DFT results

| Compound | Space group | Functional | Result |
|---|---|---|---|
| AlN$_5$Sr$_3$W | C2/c | r2SCAN meta-GGA | unit cell volume (Z = 8) 1311 Å³ |
| Bi2IBr | Cm | PBE+D3(BJ) | unit cell volume (32 atoms) 1186 Å³ |